Computed values

Within PET-OMat-S (machine-learned potential), ScWC₂ [P6₃/mmc, #194] is found to have a cell volume V of 89.53 Å³, a number of atoms in the cell of 8 and a volume per atom of 11.19 Å³.
Li₅NBr₂ [Immm, #71] was studied in r²SCAN, where its unit cell volume equals 272.4 Å³ and its number of formula units Z equals 2.
GeO₂ (germania) [Ama2, #40] was studied in SOGGA, where its unit cell volume equals 389.9 Å³ and its number of formula units Z equals 8.
Within LAK, Sr2BO3Br [P321] is found to have a cell volume V of 158.0 Å³ and a number of atoms in the cell of 7.
Within PBEsol, TiP-type zirconium monoarsenide is found to have a volume of the unit cell (Z = 4) of 158.9 Å³.
Within SevenNet-0 (machine-learned potential), cubic antiperovskite Ca₃GeO is found to have a cell volume V (Z = 1) of 106.4 Å³.
Within r2SCAN+D3(BJ), Se [Pm-3m] is found to have a unit cell volume (1 atom) of 21.82 Å³.
Within PBEsol, NbWMoSi₆ [Fmm2, #42] is found to have a unit-cell volume (36 atoms) of 492.8 Å³.
Within PBEsol, SnCd₅S₃TeSe₂ [Cm, #8] is found to have a unit-cell volume (24 atoms) of 537.4 Å³.
Within rev-vdW-DF2, InCuBi₂O₂S₂ [P4̄m2, #115] is found to have a volume of the unit cell of 149.1 Å³, a number of formula units Z of 1 and a volume per atom of 18.64 Å³.
Co₂Al₂Si [P3̄m1, #164] was studied in HISS, where its volume of the unit cell equals 61.36 Å³, its number of atoms in the cell equals 5 and its volume per atom equals 12.27 Å³.
Within r²SCAN, Pd₄Ag₃Zn [I4/mmm, #139] is found to have a cell volume (Z = 2) of 249.6 Å³ and a volume per atom of 15.60 Å³.
ScMnNi₄ [F4̄3m, #216] was studied in MACE-MPA-0 (machine-learned potential), where its unit-cell volume (24 atoms) equals 313.0 Å³.
Within PBEsol, rock-salt germanium monoselenide is found to have a volume of the unit cell of 171.4 Å³ and a number of formula units Z of 4.
Within r2SCAN+rVV10, Pd₈RhSe₁₅ [P1, #1] is found to have a unit cell volume (Z = 1) of 471.1 Å³.
Within r2SCAN+rVV10, TlTaS₂ [P6̄m2, #187] is found to have a unit-cell volume (Z = 1) of 87.32 Å³.
Ca₂SnF₈ [C2/m, #12] was studied in LDA, where its unit cell volume equals 286.3 Å³ and its number of formula units Z equals 2.
Within PBE, Ni₃Zn₃Sn₂ [Pmm2, #25] is found to have a unit cell volume (8 atoms) of 121.1 Å³ and a volume per atom of 15.14 Å³.
ordered Mg₀.₅Cd₀.₂₅Zn₀.₂₅S [Pm, #6] was studied in MACE-MPA-0 (machine-learned potential), where its cell volume equals 185.2 Å³, its number of atoms in the cell equals 8 and its volume per atom equals 23.14 Å³.
Within HSEsol, Hf₃Se [Cmcm, #63] is found to have a unit-cell volume (Z = 4) of 312.4 Å³.
Within MACE-MPA-0 (machine-learned potential), ThRhAs [F4̄3m, #216] is found to have a volume of the unit cell (Z = 4) of 267.3 Å³.
Heusler Co₂TiSn [Fm3̄m, #225] was studied in MACE-MPA-0 (a learned potential that was trained on PBE), at its own relaxed structure and not DFT's, where its volume of the conventional unit cell (Z = 4) equals 222.1 Å³.
Within r²SCAN, Sr₂FeSnO₆ [P4/mmm, #123] is found to have a cell volume of 123.8 Å³ and a number of formula units Z of 1.
AgC4N3 [Ima2] was studied in PET-OMat-S+D3(BJ) (machine-learned potential), where its volume of the conventional unit cell equals 495.0 Å³ and its number of formula units Z equals 4.